Rb2AuBr in Cmcm, orthorhombic; r2SCAN+rVV10 shifted to the HSE06 gap; theoretical blueshift of the absorption onset from the bandgap 0.98 eV; ideal solar cell efficiency for a 0.5 μm thick absorber with direct absorption only 9.3 %
BaCa2PuCl8 in P2/m, monoclinic; r2SCAN+rVV10 shifted to the HSE06 gap; theoretical blueshift of the absorption onset from the bandgap 0.06 eV; direct optical absorption coefficient α at λ = 589 nm 4.0 per μm; ideal solar cell efficiency for a 0.5 μm thick absorber with direct absorption only 27.9 %
K2AgAlAs2 in Ibam, orthorhombic; r2SCAN+rVV10 shifted to the HSE06 gap; theoretical blueshift of the absorption onset from the bandgap 0.24 eV; direct absorption onset at α = 10 μm⁻¹ 2.61 eV; direct optical absorption coefficient α at λ = 589 nm 3.6 per μm; ideal solar cell efficiency for a 0.5 μm thick absorber with direct absorption only 25.3 %
BiIrS in Pca21; r2SCAN shifted to the HSE06 gap; theoretical blueshift of the absorption onset from the bandgap 0.45 eV; direct absorption onset at α = 10 μm⁻¹ 1.82 eV; direct optical absorption coefficient α at λ = 589 nm 24 per μm; ideal solar cell efficiency for a 0.5 μm thick absorber with direct absorption only 19.5 %
La5Rh2O12 in C2/m; r2SCAN shifted to the HSE06 gap; theoretical blueshift of the absorption onset from the bandgap 0.06 eV; direct absorption onset at α = 10 μm⁻¹ 0.80 eV; direct optical absorption coefficient α at λ = 589 nm 14 per μm; ideal solar cell efficiency for a 0.5 μm thick absorber with direct absorption only 19.5 %
PdGeSbO6 in C2/c, monoclinic; r2SCAN shifted to the HSE06 gap; theoretical blueshift of the absorption onset from the bandgap 0.10 eV; direct absorption onset at α = 10 μm⁻¹ 2.20 eV; direct optical absorption coefficient α at λ = 589 nm 4.9 per μm; ideal solar cell efficiency for a 0.5 μm thick absorber with direct absorption only 26.3 %
C13H13BrCuN2O2 in P-1, triclinic; r2SCAN+rVV10 shifted to the HSE06 gap; theoretical blueshift of the absorption onset from the bandgap 0.24 eV; direct absorption onset at α = 10 μm⁻¹ 2.79 eV; direct optical absorption coefficient α at λ = 589 nm 0.00 per μm; ideal solar cell efficiency for a 0.5 μm thick absorber with direct absorption only 10.6 %
CeTaO4Br in C2/m, monoclinic; r2SCAN shifted to the HSE06 gap; theoretical blueshift of the absorption onset from the bandgap 0.17 eV; direct absorption onset at α = 10 μm⁻¹ 2.10 eV; direct optical absorption coefficient α at λ = 589 nm 10 per μm; ideal solar cell efficiency for a 0.5 μm thick absorber with direct absorption only 23.6 %
CsRb2TaPo4 in I-42m, tetragonal; r2SCAN shifted to the HSE06 gap + spin-orbit coupling; theoretical blueshift of the absorption onset from the bandgap 0.04 eV; direct absorption onset at α = 10 μm⁻¹ 2.03 eV; direct optical absorption coefficient α at λ = 589 nm 12 per μm; ideal solar cell efficiency for a 0.5 μm thick absorber with direct absorption only 31.8 %
BaNi(PO4)2 in C2/m, monoclinic; r2SCAN+U shifted to the HSE06 gap; theoretical blueshift of the absorption onset from the bandgap 0.43 eV; direct absorption onset at α = 10 μm⁻¹ 2.69 eV; direct optical absorption coefficient α at λ = 589 nm 0.00 per μm; ideal solar cell efficiency for a 0.5 μm thick absorber with direct absorption only 9.8 %
Li3AcP2 in P-3m1; r2SCAN shifted to the HSE06 gap; theoretical blueshift of the absorption onset from the bandgap 0.30 eV; direct absorption onset at α = 10 μm⁻¹ 1.82 eV; direct optical absorption coefficient α at λ = 589 nm 16 per μm; ideal solar cell efficiency for a 0.5 μm thick absorber with direct absorption only 23.4 %
Rb2Cu2USe4 in C2/m, monoclinic; r2SCAN+rVV10 shifted to the HSE06 gap; theoretical blueshift of the absorption onset from the bandgap 0.30 eV; direct absorption onset at α = 10 μm⁻¹ 2.43 eV; direct optical absorption coefficient α at λ = 589 nm 2.0 per μm; ideal solar cell efficiency for a 0.5 μm thick absorber with direct absorption only 19.4 %
gamma-PdCl2 in P21/c; r2SCAN+rVV10 shifted to the HSE06 gap; theoretical blueshift of the absorption onset from the bandgap 0.64 eV; direct absorption onset at α = 10 μm⁻¹ 3.07 eV; direct optical absorption coefficient α at λ = 589 nm 0.00 per μm; ideal solar cell efficiency for a 0.5 μm thick absorber with direct absorption only 6.9 %
BiAlO3 in I4/mcm, tetragonal; r2SCAN shifted to the HSE06 gap + spin-orbit coupling; theoretical blueshift of the absorption onset from the bandgap 0.04 eV; direct absorption onset at α = 10 μm⁻¹ 3.29 eV; direct optical absorption coefficient α at λ = 589 nm 0.00 per μm; ideal solar cell efficiency for a 0.5 μm thick absorber with direct absorption only 16.7 %
NaCe2N3 in Immm; r2SCAN shifted to the HSE06 gap; theoretical blueshift of the absorption onset from the bandgap 0.32 eV; direct absorption onset at α = 10 μm⁻¹ 2.75 eV; direct optical absorption coefficient α at λ = 589 nm 0.00 per μm; ideal solar cell efficiency for a 0.5 μm thick absorber with direct absorption only 10.4 %
KAgBeF5 in C2/c; r2SCAN shifted to the HSE06 gap; theoretical blueshift of the absorption onset from the bandgap 0.09 eV; direct absorption onset at α = 10 μm⁻¹ 3.04 eV; direct optical absorption coefficient α at λ = 589 nm 0.00 per μm; ideal solar cell efficiency for a 0.5 μm thick absorber with direct absorption only 3.7 %